| formula | symmetry | case | functional | remark | result |
|---|---|---|---|---|---|
| TiO2 | P21/c | - | DFT (PBEsol) | - | lowest optical-branch frequency at the BZ center (negative for an imaginary mode) 15.23 cm-1 |
| hexagonal Hf5Al3C | P63/mcm | - | r2SCAN, intrinsic part, bands filled at 300 K | - | collinear spin Hall conductivity from r2SCAN with spins parallel to the spin current 32 ħ/e S/cm; spin Hall conductivity σSH from the r2SCAN meta-GGA -61 ħ/e S/cm |
| hexagonal Zr6CoZn2 | P-62m | - | DFT (r2SCAN) | - | Vzz(Co) 8.14 ×10²¹ V/m²; Co quadrupolar asymmetry parameter ηQ 0.00; absolute value of the nuclear quadrupole coupling constant of cobalt 82.7 MHz; max. NQR freq. (Co) 17.7 MHz; Vzz(Zn) 6.46 ×10²¹ V/m²; Zn quadrupolar asymmetry parameter ηQ 0.00 |
| rhombohedral NaBiSeS | R3m | - | r2SCAN shifted to the HSE06 gap+SOC | - | ordinary-ray index of refraction at a wavelength of 589 nm 4.26; index of refraction for c-polarized light (589 nm) 3.44 |
| tetragonal HfTiO4 | P-421m | - | mBEEF | - | computed minimum direct band gap 2.892 eV |
| orthorhombic Ag2MgGeS4 | Pmn21 | n-type carriers | HSE06+SOC | - | maximum PF/τ at room temperature 2.0 ×10¹⁰ W/(m K² s); maximum PF/τ at 600 K 5.3 ×10¹⁰ W/(m K² s); maximum PF/τ at 900 K 11 ×10¹⁰ W/(m K² s) |
| P63/mmc Ti(0001) on R-3c InF3(0001) | - | - | r2SCAN+rVV10 with HSE06 band edges | this method failed a lab check: a barrier's change between two metals on one substrate | n-type Schottky barrier height 1.41 eV; p-type Schottky barrier height 5.03 eV |
| monoclinic Tb3ONSe2 | C2/m | T/K = 600 | DFT (r2SCAN) | - | phonon frequency below which 50% of the heat is carried for a grain size of 100 nm 64 cm-1; phonon frequency below which 90% of the heat is carried for a grain size of 100 nm 175 cm-1 |
| orthorhombic SrCaPb(100) | Pnma | - | DFT (r2SCAN) | - | E_vac − E_VBM 2.41 eV |
| triclinic Pb(AsF6)F | P-1 | - | hybrid DFT (HSE06) | - | ε_inf 2.53; refractive index (RI) 1.59; birefringence 0.034; normal-incidence reflectivity from ε∞ 0.052; αel 9.20 Å³ per formula unit |
| monoclinic Cs2MoBr4Cl2 | C2/m | - | r2SCAN+U+rVV10 | - | hole effective mass perpendicular to the ab plane 1.8 m_0; a-axis hole effective mass 5.8 m_0; hole effective mass along b 16 m_0 |
| tetragonal BaTiO3(100) on top of rhombohedral NaInS2(10-14) | - | - | r2SCAN+rVV10 | - | minimum atom–atom distance between film and substrate 2.44 Å |